Computed values

With HSE06, we obtain for the (100) face of tetragonal MnCu2SiS4 (space group I-42m) (film 7.9 angstroms in thickness) a total magnetic moment per atom of 0.58 Bohr magnetons per atom.

Calculations on trigonal BaAlRuO6 (barium aluminum ruthenium oxide) (space group P312) with r2SCAN yield a separation of the two highest valence bands in the VBM spin channel of 0.64 eV.

Calculations on Ag2(HF)2(HF2)F2 (space group C2/c) with HSE06 yield a calculated min. direct gap of 0.78 eV.

With r2SCAN+rVV10, we obtain for orthorhombic CsRb2Cl3 (cesium rubidium chloride) (space group Immm) an energy above the ground-state hull of 23 meV/atom, a crystal binding energy relative to isolated atoms of 3.34 eV per atom and a mass density of 3.05 g/cm^3.

Calculations on orthorhombic V2O3F (space group Imma) with r2SCAN+U yield an opposite-spin valence band edge below the VBM of 1.92 eV and a spin splitting between the conduction band edges of 1.23 eV.

With r2SCAN, we obtain for tetragonal Mn5Fe2S8 (manganese iron sulfide) (space group I4/mmm) a formation enthalpy of -0.83 eV per atom.

Calculations on tetragonal Sc-Zr-Ag compound Sc5Zr4Ag (space group P4/mmm) with r2SCAN yield a stiffness matrix element C11 of 127 GPa, a stiffness matrix element C12 of 32.2 GPa, a stiffness matrix element C13 of 58.2 GPa, a stiffness matrix element C33 of 104 GPa, a stiffness matrix element C44 of 48.1 GPa and a stiffness matrix element C66 of 23.1 GPa.

With a photovoltaic cell's simulation (drift-diffusion, with HSE06's gap and AMSET on r2SCAN's bands), we obtain for monoclinic Pt2K2Rb7C4I5 (space group P2_1/m) a PCE under solar illumination of 14.8 %, a fill factor (FF) under sunlight of 76 %, a Jsc/Pin under sunlight of 287 mA/W and a PV cell open circuit voltage under solar irradiation of 0.68 V.

With r2SCAN, we obtain for rhombohedral NaInSe2 (sodium indium selenide) (space group R-3m) a mean polar LO phonon energy of 26 meV.

Calculations on Gd3NSe3 (space group Pnma) with r2SCAN shifted to the HSE06 gap yield a n (E ∥ a, λ = 589 nm) of 2.96, a refractive index for 589 nm light polarised parallel to the b-axis of 2.96 and a nc(589 nm) of 2.94.

With r2SCAN, we obtain for tetragonal La-Mg-Ir compound LaMg8Ir4 (space group I4/mmm) a reflectance (λ = 450 nm) of 46 %, a reflectance (λ = 550 nm) of 49 %, a reflectance (λ = 633 nm) of 47 % and a reflectance (λ = 650 nm) of 48 %.

Calculations on an indium-for-cadmium substitution (In_Cd) in orthorhombic CdCu2SiTe2S2 (space group Fmm2) with r2SCAN with HSE06 band edges yield an E_ZPL (hole capture, initial charge 0) of 0.75 eV, a lattice reorganization energy λ (h⁺ capture, initial q = 0) of 0.38 eV, a ⟨ħω⟩ (h⁺ capture, initial q = 0) of 22 meV, a lower bound on the Huang–Rhys factor S for hole capture in charge state 0 of 17.5, a classical barrier for nonradiative hole capture in charge state 0 of 0.09 eV and a vertical emission energy for radiative hole capture by the 0 state of 0.37 eV.